PbZn2S2 (P3m1), wavelength: 555, thickness: 200 | PBEsol, for the best-conducting or the mean polarisation (remark: above a zero of ε1 at 0.48 eV that is too damped to count) | E_pl of the lowest plasmon mode (best-conducting or average polarization) 1.72 eV
Th2Re2Si2C (C2/m) | r²SCAN, for the best-conducting or the mean polarisation | E_pl of the lowest plasmon mode (best-conducting or average polarization) 17.09 eV
Ba2PdP3 (P2_1/c) | r²SCAN+rVV10, for the best-conducting or the mean polarisation | E_pl of the lowest plasmon mode (best-conducting or average polarization) 0.95 eV
Nb3Au2 (I4/mmm) | r²SCAN, for the best-conducting or the mean polarisation | E_pl of the lowest plasmon mode (best-conducting or average polarization) 11.97 eV